Compound, Space group, Functional, Remark, Result
Ag2PbTe3, "Cc, No. 9", MACE-MPA-0 (machine-learned potential), -, unit cell volume 846.4 Å³; number of atoms in the cell 24
KBa7Ir4Ta4O24, P-43m, r2SCAN, -, unit cell volume (Z = 1) 529.2 Å³
Zr2Rh4NiPd, "Cmmm, No. 65", r2SCAN, -, unit cell volume (Z = 2) 239.7 Å³
orthorhombic LaInO3, -, r2SCAN, -, unit cell volume (Z = 4) 281.6 Å³
Ti7Pb4, "R-3m, No. 166", PBEsol, -, "unit cell volume (hexagonal axes, Z = 3) 634.9 Å³"
CaZr5C3, "C2/m, No. 12", r2SCAN, -, unit cell volume 1979 Å³; number of formula units Z 12; volume per atom 18.32 Å³
Gd2Au2Sn, "P4/mbm, No. 127", PBEsol, -, unit cell volume 232.9 Å³; number of atoms in the cell 10; volume per atom 23.29 Å³
Pb3MgSnSe5, "R3m, No. 160", PBEsol, -, unit cell volume (hexagonal axes) 793.4 Å³; number of atoms in the cell 30
rutile SnO2, "P42/mnm, No. 136", MACE-MPA-0+D3(BJ) (machine-learned potential), -, unit cell volume (Z = 2) 73.98 Å³; volume per atom 12.33 Å³
PbAl2HfO6, "Imm2, No. 44", PBE, -, unit cell volume 216.7 Å³; number of atoms in the cell 20
K15NaNi8O16, Cm, r2SCAN+U, -, unit cell volume (80 atoms) 1546 Å³
Mg2SnZrS2O4, I4/m, MACE-MPA-0 (machine-learned potential), -, unit cell volume 316.1 Å³; number of atoms in the cell 20; volume per atom 15.81 Å³
WP, P-6m2, PBE, -, unit cell volume 29.53 Å³; number of atoms in the cell 2
Zr3SbH, "P63/mmc, No. 194", r2SCAN, -, unit cell volume 178.0 Å³; number of atoms in the cell 10
LaPt3, "Pm-3m, No. 221", WC, -, unit cell volume 73.05 Å³; number of atoms in the cell 4; volume per atom 18.26 Å³
GdY5, "Pm, No. 6", SevenNet-0 (machine-learned potential), -, unit cell volume (6 atoms) 195.8 Å³; volume per atom 32.63 Å³
CaScPt2Al, I-4m2, PET-OMAD-S (machine-learned potential), -, unit cell volume 200.0 Å³; number of atoms in the cell 10
AuCu2InSn4, "P-3m1, No. 164", MACE-MPA-0 (machine-learned potential), -, unit cell volume (Z = 1) 183.7 Å³
LiCdPTe4, "I-4, No. 82", WC, -, unit cell volume (Z = 2) 450.7 Å³
Mn4Pd4Ge, "I4/mmm, No. 139", r2SCAN, not the ground state, unit cell volume 269.4 Å³; number of formula units Z 2
CaCdZn2O4, P3m1, r2SCAN, -, unit cell volume 115.0 Å³; number of atoms in the cell 8; volume per atom 14.38 Å³
LuCd3, Cmcm, r2SCAN, -, unit cell volume (Z = 4) 359.0 Å³
ScAlO3, "R3, No. 146", rigid-ion Morse (force field), -, unit cell volume (hexagonal axes) 606.3 Å³; number of atoms in the cell 60
YCd4BiO4, "P4/mmm, No. 123", LDA, -, unit cell volume 176.5 Å³; number of formula units Z 1
MgHgS2, R-3m, r2SCAN+D3(BJ), -, unit cell volume (hexagonal axes) 283.3 Å³; number of atoms in the cell 12
NdAlO3, R-3c, r2SCAN+rVV10, -, "unit cell volume (hexagonal axes, 30 atoms) 315.9 Å³; volume per atom 10.53 Å³"
La2NbVO8, "I-4m2, No. 119", PBEsol, -, unit cell volume (24 atoms) 373.5 Å³; volume per atom 15.56 Å³
Mn3NiN, "P4/mmm, No. 123", PBE, -, unit cell volume 54.09 Å³; number of atoms in the cell 5
RhNi3CuAl5, P4mm, r2SCAN, -, unit cell volume 122.7 Å³; number of formula units Z 1
Ti4Co7Ge3Si3, "R3m, No. 160", r2SCAN, -, unit cell volume (hexagonal axes) 636.7 Å³; number of atoms in the cell 51
AgCu2Al4, "I4mm, No. 107", WC, -, unit cell volume (Z = 2) 206.5 Å³; volume per atom 14.75 Å³
InGaSe2, "R3m, No. 160", PET-MAD-S 1.6+D3(BJ) (machine-learned potential), -, unit cell volume (hexagonal axes) 321.0 Å³; number of atoms in the cell 12